Computed values

Ti4AuCu (P4/mmm, #123) by PET-OMat-S (machine-learned potential) → cell volume V (6 atoms) 97.77 Å³, volume per atom 16.30 Å³
Al4PAs2Sb (R3m) by r2SCAN meta-GGA → volume of the unit cell (hexagonal axes) 571.1 Å³, number of formula units Z 3, volume per atom 23.80 Å³
Hg2Mg2Se3Te (P-4m2, #115) by DFT (PBEsol) → unit cell volume (8 atoms) 230.1 Å³
LiGa3 (P42/mnm, #136) by DFT (PBEsol) → volume of the unit cell (Z = 4) 274.2 Å³
MoNi4 (C2/m, #12) by EAM (force field) → volume of the unit cell 121.0 Å³, number of formula units Z 2, volume per atom 12.10 Å³
Ti2NbRh3 (P4/mmm) by r2SCAN meta-GGA → volume of the unit cell 90.24 Å³, number of formula units Z 1
SrMnSO2 (P4/mmm, #123) by DFT-LDA (remark: not the ground state) → unit-cell volume 67.16 Å³, number of atoms in the cell 5
YSc2In2N5 (R3m) by MACE-MPA-0 (machine-learned potential) → cell volume V (hexagonal axes) 384.1 Å³, number of formula units Z 3
Cd2AgAlTe4 (I-42m, #121) by r2SCAN meta-GGA → unit cell volume 526.8 Å³, number of formula units Z 2
Hf3ZrTi2N6 (P4/mmm) by r2SCAN meta-GGA → unit cell volume 132.9 Å³, number of atoms in the cell 12
W2HfS5Te (Cm, #8) by PET-MAD-S 1.6+D3(BJ) (machine-learned potential) → volume of the unit cell 374.4 Å³, number of atoms in the cell 18
HfPd (P4/nmm, #129) by r2SCAN meta-GGA → unit cell volume 72.66 Å³, number of atoms in the cell 4, volume per atom 18.16 Å³
V2NbSe4Te2 (P-6m2, #187) by r2SCAN+rVV10 (remark: doubtful) → unit cell volume (9 atoms) 211.2 Å³
cubic MoF6 by DFT-LDA → volume of the unit cell 232.6 Å³, number of formula units Z 2
Li2AuSn (F-43m, #216) by PET-OMAD-S (machine-learned potential) → conventional cell volume (16 atoms) 266.1 Å³
MgSc4Ag2Zn (R-3m, #166) by DFT (PBEsol) → volume of the unit cell (hexagonal axes, 24 atoms) 472.7 Å³, volume per atom 19.69 Å³
half-Heusler HoPtSb by DFT (PBEsol) → volume of the unit cell 279.1 Å³, number of atoms in the cell 12, volume per atom 23.26 Å³
NbCoPb (F-43m, #216) by DFT (PBEsol) → cell volume V (Z = 4) 213.4 Å³
AgAuGaAlTe4 (I-4, #82) by r2SCAN+rVV10 → cell volume (16 atoms) 477.8 Å³
GdTa3O9 (Pnma, #62) by r2SCAN meta-GGA → volume of the conventional unit cell (52 atoms) 613.1 Å³
MgY3Ir2 (P4/mmm, #123) by PET-MAD-S 1.6 (machine-learned potential) → cell volume V (Z = 1) 135.8 Å³, volume per atom 22.63 Å³
Sr2AuGe3 (C2/m, #12) by r2SCAN meta-GGA → unit cell volume (24 atoms) 600.0 Å³, volume per atom 25.00 Å³
Pd3In (Pm-3m, #221) by HSEsol → cell volume V 62.03 Å³, number of formula units Z 1
Pd8GaGe2 (Immm) by DFT (PBEsol) → cell volume (22 atoms) 324.2 Å³